Y₂B₃C₂ in Cmmm, neutral vacant Y site (VY), Y-rich; DFT-r2SCAN; defect formation energy: 4.38 eV